When Mo₃S₂Se₄ [P-3m1] is calculated with rev-vdW-DF2, the volume of the unit cell is 174.6 Å³ and the number of atoms in the cell is 9. When Li₇W₅O₁₆ [P-1] is calculated with r2SCAN+U, the volume of the unit cell is 309.4 Å³ and the number of atoms in the cell is 28.